Simulation summary

r2SCAN+rVV10 gives monoclinic Ba₂CeCu₂Te₅ [C2/m] a unit cell volume (20 atoms) of 625.6 Å³ and a volume per atom of 31.28 Å³.
HSE12s predicts that orthorhombic Mn₂RhB₂ [Cmmm] (remark: doubtful) has a unit cell volume (10 atoms) of 111.5 Å³ and a volume per atom of 11.15 Å³.
HSE06+D3 predicts that BeSiS3 [Cmc21] has a unit cell volume of 690.4 Å³, a number of formula units Z of 8 and a volume per atom of 17.26 Å³.
PET-OMat-S (machine-learned potential) predicts that tetragonal HfIr₅In₄ [P4/mmm] has a unit cell volume (Z = 1) of 173.3 Å³.
r2SCAN predicts that orthorhombic Zr₂Pt₂SiGe [Pmn2₁] has a unit cell volume of 201.0 Å³ and a number of atoms in the cell of 12.
PBEsol gives tetragonal SbSe₂F [P4₂/mmc] a unit cell volume of 256.6 Å³ and a number of atoms in the cell of 8.
r2SCAN predicts that monoclinic Sc₆SiSe₅ [C2/m] has a unit cell volume of 492.2 Å³ and a number of formula units Z of 2.
r2SCAN+rVV10 predicts that tetragonal Ca₂CuO₂I₂ [I4/mmm] has a unit cell volume (Z = 2) of 295.1 Å³ and a volume per atom of 21.08 Å³.